DFT results

Formula  Space group  Theory  Result
hafnium silicate  I4₁/amd, tetragonal  PBE  cell volume (24 atoms) 265.6 Å³
WMoS₂Se₂  Cm, monoclinic  PBE+D3(BJ)  cell volume 221.1 Å³; number of formula units Z 2
V3PtC2  P63/mmc  r2SCAN  cell volume 130.2 Å³; number of atoms in the cell 12
Pd₂GaSb  Pmn2₁, orthorhombic  MACE-MPA-0 (machine-learned potential)  cell volume (8 atoms) 146.0 Å³
CoRuCu₁₆  C2/m, monoclinic  PBEsol  cell volume 411.6 Å³; number of formula units Z 2; volume per atom 11.43 Å³
iron pyroborate  P1̄, triclinic  r²SCANh  cell volume 179.5 Å³; number of formula units Z 2
D03 LaMg₃  -  SCAN  cell volume (Z = 4) 417.7 Å³
Zr₂Nb₂In  P4/nmm, tetragonal  r2SCAN  cell volume (10 atoms) 208.0 Å³
Hg₃O₂Cl₂  I2₁3, cubic  r²SCAN+rVV10  cell volume (28 atoms) 636.7 Å³; volume per atom 22.74 Å³
VWO5  I4mm  PBEsol  cell volume (Z = 2) 230.7 Å³
MnZnS₂  Cm, monoclinic  PBE  cell volume 164.7 Å³; number of formula units Z 2; volume per atom 20.58 Å³
zirconium monosilicide  Cmmm, orthorhombic  r2SCAN  cell volume (84 atoms) 1510 Å³